{"compound": "K2CoO3", "space_group": "C2/m", "method": "r2SCAN+U", "unit cell volume (Z = 4) [Å³]": 423.6}
{"compound": "Ga2S3", "space_group": "C2221", "method": "r2SCAN+rVV10", "unit cell volume (40 atoms) [Å³]": 850.8}